Crystal & Symmetry & Case & Functional & Energy of formation for net charge +1 with the electron chemical potential at the VBM [eV] & Energy of formation for net charge 0 with the electron chemical potential at the VBM [eV] & Energy of formation for net charge -1 with the electron chemical potential at the VBM [eV] \\
\hline
ordered Ge$_{0.5}$Si$_{0.5}$O$_2$ & P3$_1$21 & F$_{\mathrm{O}}$, growth environment most conducive to this defect, lattice site 6c (0.13, 0.72, 0.79) & r2SCAN with HSE06 band edges & -2.29 & 1.98 & 6.49 \\